Calculated properties

We ran r2SCAN+rVV10 on MgIn2Te3 (Immm) and found that its optical transmission window width above the lowest-energy plasmon is 0.00 eV, its hyperbolic bandwidth is 0.32 eV, its C* (CIE L*C*h) is 5, its lightness index L* is 69, its CIELAB red–green component is -2 and its b* value is -4.
We ran r2SCAN+rVV10 on KCu8Se8 (P-3m1) and found that its optical transmission window width above the lowest-energy plasmon is 0.00 eV, its hyperbolic bandwidth is 0.00 eV, its C* (CIE L*C*h) is 10, its lightness index L* is 53, its CIELAB red–green component is 3 and its b* value is 9.
When Hg2AuNbF6 (P312) is calculated with r²SCAN, the optical transmission window width above the lowest-energy plasmon is 0.00 eV, the hyperbolic bandwidth is 2.54 eV, the C* (CIE L*C*h) is 19, the lightness index L* is 82, the CIELAB red–green component is -1 and the b* value is 19.